Simulation summary

BaAl2Sb2O7 [R32] by r2SCAN+rVV10 → unit-cell volume (hexagonal axes, 36 atoms) 610.2 Å³, volume per atom 16.95 Å³
Sb2Se5 [Ama2] by r2SCAN+rVV10 → unit-cell volume (28 atoms) 850.6 Å³